First-principles data

According to r²SCAN, the post-perovskite MgGeO₃ (001) surface (Cmcm) (outermost layer a half-occupied layer of MgO, subsurface O, from the bulk band edges) has a surface electron affinity of 6.08 eV.
According to r2SCAN+rVV10, K₂LaCeTe₄ (potassium lanthanum cerium telluride) (P2/m) has a largest spin moment within a sphere of 1.05 μB.
According to r²SCAN, the Ca-Ag-Al compound Ca₅Ag₄Al (P4/mmm) (remark: doubtful) has a density of states within about 0.2 eV of the Fermi level of 0.662 states/eV per atom.
At the r²SCAN level, NdPtAl (Pnma) (remark: 4f levels left out) shows a calculated band gap with spin-orbit coupling of 0.00 eV.